Crystal & Space group & Functional & Result & measured \\
\hline
CsK2Ga9 & I-4m2 & DFT-r2SCAN & hull distance 10 meV per atom; E_coh per atom 2.55 eV atom⁻¹; density 4.73 g cm⁻³ & - \\
(N2H5)(H2PO4) & P212121 & r²SCAN+rVV10 & hull distance 106 meV per atom; E_coh per atom 3.98 eV atom⁻¹; density 1.92 g cm⁻³ & - \\
rhombohedral Yb2MgRuO6 (ytterbium magnesium ruthenium oxide) & R-3, #148 & DFT-r2SCAN & hull distance 75 meV per atom; E_coh per atom 5.55 eV atom⁻¹; density 8.20 g cm⁻³; formation enthalpy with spin-orbit coupling -2.652 eV atom⁻¹ & - \\
CdCl2-type NiCl2 & - & r²SCAN+U+rVV10 & hull distance 0.0 meV per atom; density 3.60 g cm⁻³ & density 3.55 g/cm³ (hexagonal, 298 K) \\